Calculated properties

Bi2SbS4I (space group C2/m) by r2SCAN+rVV10 -> average electron effective mass 0.21 mₑ
Mg14InBi (space group P-6m2), neutral In self-interstitial, vs. pure elements, 48 atoms/cell by PET-MAD-S 1.6 (machine-learned potential) -> formation enthalpy 1.47 eV
C6H8Cl2N2Pt (space group P2/c) by r2SCAN+rVV10 -> average Bader volume per N atom 11.0 Å³, average Bader volume per H atom 5.2 Å³, average Bader volume per Pt atom 19.0 Å³, average Bader volume per C atom 10.6 Å³, average Bader volume per Cl atom 30.8 Å³
V4Mo3Pt (space group P4/mmm) by r2SCAN -> K0 244 GPa
BaYAgSe3 (space group Cmcm) by r2SCAN+rVV10 -> average electron effective mass 0.68 mₑ
NaHgAlCl4 (space group P2_1/m) by r2SCAN+rVV10 shifted to the HSE06 gap -> direct absorption onset at α = 1 μm⁻¹ 4.37 eV, calculated absorption onset relative to the band gap 0.30 eV, direct absorption onset at α = 10 μm⁻¹ 4.52 eV, α_dir(589 nm) 0.00 per μm, theoretical maximum power conversion efficiency of a 0.5 μm thick solar cell from direct absorption 0.0 %
VRh5In4 (space group P4/mmm) by r2SCAN + SOC -> magnetocrystalline anisotropy constant 0.16 MJ/m³, magnetic anisotropy ΔE 0.16 meV per magnetic atom
CoNi2Si6 (space group Cmcm), spin-orbit: if heavy by r2SCAN -> ρph(300 K) along the best-conducting direction (r2SCAN, SOC-corrected where applicable) 6.09 μΩ cm, maximum-to-minimum directional resistivity ratio from r2SCAN with any spin-orbit coupling correction 1.10, ρph(77 K) from Ziman's formula (r2SCAN, with any SOC correction) 0.53 μΩ cm, relative increase in electron-phonon resistivity with temperature at 300 K in r²SCAN (spin-orbit correction included, if any) 0.426 % per K, Drude momentum relaxation time of electrons at 300 K in r2SCAN, with any spin-orbit coupling correction included 29.4 fs, unscreened plasma frequency (r2SCAN, spin-orbit corrected where applicable) 5.15 eV
LiSrC3O3N3 (space group C2/c) by r2SCAN -> rigidity modulus 30.4 GPa, E-modulus 78.8 GPa, Poisson's ratio 0.30, crystal density 3.05 g/cm^3, bulk modulus of elasticity 58.1 GPa, universal elastic anisotropy index 2.5
K2TlBi3 (space group P-3m1) by HSE06, intrinsic part, bands filled at 300 K -> spin Hall conductivity (HSE06) 180 ħ/e S/cm, SHC for spin along the spin-current direction (HSE06) 103 ħ/e S/cm
C4H14CaN2O7 (space group P-1), holes by r2SCAN + SOC -> maximum power factor divided by relaxation time at 300 K 12 ×10¹⁰ W/(m K² s), maximum power factor divided by relaxation time at 600 K 15 ×10¹⁰ W/(m K² s), maximum power factor divided by relaxation time at 900 K 16 ×10¹⁰ W/(m K² s)
MnTaTe2 (space group Cmce) by r2SCAN+rVV10 -> magnitude of e²qQ/h at the Ta site 1377 MHz, highest ν_NQR(Ta) 278 MHz